Simulation summary

Compound  Symmetry  Case  Method  Remark  Largest local spin magnetic moment μ_spin [μ_B]
triclinic Cu3Nb2O8  P-1  (001) surface, 11.5 Å film  r2SCAN+D3(BJ)  not the ground state  0.681